First-principles data

- monoclinic Co6Zn5In (space group P2/m, monoclinic): r²SCAN modulus of rigidity (G) 64 GPa, modulus of elasticity in tension 167 GPa
- tetragonal Ba3SiO5 (space group I4/mcm, tetragonal): r²SCAN √⟨u²⟩ per Cartesian component for Ba at 0 K 0.038 Å, √⟨u²⟩ per Cartesian component for Si at 0 K 0.043 Å, √⟨u²⟩ per Cartesian component for O at 0 K 0.067 Å